First-principles data

Formula & Space group & Functional & Result \\
\hline
SrPdCd2 & Cmcm & r2SCAN & modulus of the palladium nuclear quadrupole coupling e²Qq/h 117 MHz; highest zero-field quadrupole resonance frequency of the Pd nuclei 34.3 MHz; EFG Vzz (Cd) -3.91 ×10²¹ V/m²; η of the EFG at Cd 0.59 \\
ZrScCS & P63mc & r2SCAN & 3d-projected local density of states at the Fermi level per eV per scandium atom 0.59; 4d-projected local density of states at the Fermi level per eV per zirconium atom 0.74; 2p-projected local density of states at the Fermi level per eV per carbon atom 0.097; 3p-projected local density of states at the Fermi level per eV per sulfur atom 0.071 \\